Computed values

When NbMnIrAl (F-43m, no. 216) is calculated with PBEsol+DMFT, the Sommerfeld constant is 0.776 mJ/(mol K²). We ran PBEsol+DMFT on Ti3CoPt2Ge3 (R32, no. 155) and found that its Sommerfeld constant is 15.543 mJ/(mol K²).